First-principles data

At the PET-OMat-S (machine-learned potential) level, Fe$_3$AlSi$_2$ (P6/mmm) shows a cell volume (6 atoms) of 80.85 Å³.
According to MACE-MPA-0 (machine-learned potential), SnGe$_4$Te$_5$ (Cm) has a cell volume (20 atoms) of 592.5 Å³.
At the r2SCAN+rVV10 level, HfNiBi (F$\bar{4}$3m) shows a cell volume of 237.0 Å³ and a number of formula units Z of 4.
At the r2SCAN+rVV10 level, CsKCd$_2$Sb$_2$ (P$\bar{3}$m1) shows a cell volume of 218.8 Å³, a number of formula units Z of 1 and a volume per atom of 36.47 Å³.
At the r2SCAN level, beta-SrBr2 (Fm-3m) shows a cell volume of 405.8 Å³ and a number of formula units Z of 4.
According to r2SCAN, LuOs$_3$B (Pm$\bar{3}$m) has a cell volume of 72.25 Å³ and a number of atoms in the cell of 5.
At the HSE06 level, Mg$_2$Cd$_3$S$_4$Se (R3m) shows a cell volume (hexagonal axes) of 751.0 Å³, a number of atoms in the cell of 30 and a volume per atom of 25.03 Å³.
According to r2SCAN, YUPt$_6$ (P4/mmm) has a cell volume of 139.8 Å³, a number of atoms in the cell of 8 and a volume per atom of 17.48 Å³.
At the r2SCAN+D4 level, YSe$_3$ (Cmcm) shows a cell volume of 371.0 Å³, a number of formula units Z of 4 and a volume per atom of 23.19 Å³.
At the r2SCAN level, TiTa2Ru3 (P4/mmm) shows a cell volume (Z = 1) of 91.88 Å³.
According to r2SCAN+rVV10, Bi$_2$HgTe$_3$ (P$\bar{3}$m1) has a cell volume (6 atoms) of 198.7 Å³.
According to r2SCAN+rVV10, C$_4$H$_7$N$_3$O$_2$S (P2/c) has a cell volume (68 atoms) of 627.0 Å³.
According to r2SCAN+rVV10, Fr$_5$InCl$_6$ (C2/m) has a cell volume (24 atoms) of 1001 Å³ and a volume per atom of 41.71 Å³.
According to HSE06, Cs2Ca2PAs (P21/m) has a cell volume (12 atoms) of 434.6 Å³.
At the CHGNet 0.3.0 (machine-learned potential) level, Na2CoFeF6 (C2/m) shows a cell volume of 244.5 Å³ and a number of formula units Z of 2.
According to r2SCAN, ThFe (I41/amd) has a cell volume of 359.8 Å³ and a number of formula units Z of 8.
At the r2SCAN level, Lu$_2$AgTl (Fm$\bar{3}$m) shows a cell volume (16 atoms) of 381.2 Å³.
According to r2SCAN+rVV10, Cs$_2$MgS$_3$ (Pbcm) has a cell volume of 761.0 Å³ and a number of formula units Z of 4.
According to r2SCAN, TaPt (Pmma) has a cell volume of 64.92 Å³ and a number of formula units Z of 2.
At the r2SCAN+rVV10 level, CaTl$_3$ (Pm$\bar{3}$m) shows a cell volume of 109.2 Å³, a number of formula units Z of 1 and a volume per atom of 27.31 Å³.
At the PBEsol level, GaN shows a cell volume of 45.52 Å³, a number of atoms in the cell of 4 and a volume per atom of 11.38 Å³.
According to r2SCAN, ScYO$_3$ (P3m1) has a cell volume (5 atoms) of 61.78 Å³.
According to r2SCAN, Cu2FeCrS4 (P1) has a cell volume (16 atoms) of 278.6 Å³.
At the PET-OMAD-S (machine-learned potential) level, Ti$_2$AgB$_2$ (Cmmm) shows a cell volume of 116.6 Å³ and a number of atoms in the cell of 10.
At the HSE06 level, La$_2$Au$_2$Ti$_3$O$_{10}$ (Cmce) shows a cell volume of 892.2 Å³, a number of atoms in the cell of 68 and a volume per atom of 13.12 Å³.
According to PBEsol, Al7PSb6 (I-4m2) has a cell volume (Z = 2) of 777.4 Å³.
At the PBEsol level, Ta2N (I41/amd) shows a cell volume of 155.8 Å³, a number of atoms in the cell of 12 and a volume per atom of 12.98 Å³.
At the PBEsol level, cubic Li$_3$Sb shows a cell volume (16 atoms) of 273.6 Å³ and a volume per atom of 17.10 Å³.
According to r2SCAN, Ti$_3$VC$_2$N$_2$ (C2/m) has a cell volume of 152.5 Å³ and a number of atoms in the cell of 16.
At the r2SCAN+U+rVV10 level, CuO2 (P21/c) shows a cell volume of 58.44 Å³, a number of atoms in the cell of 6 and a volume per atom of 9.740 Å³.
At the SOGGA11 level, CaTi$_2$O$_4$ (Cmcm) shows a cell volume of 307.1 Å³ and a number of formula units Z of 4.
At the r2SCAN+rVV10 level, Na$_6$HS$_2$F (Fm$\bar{3}$m) shows a cell volume (Z = 4) of 663.6 Å³.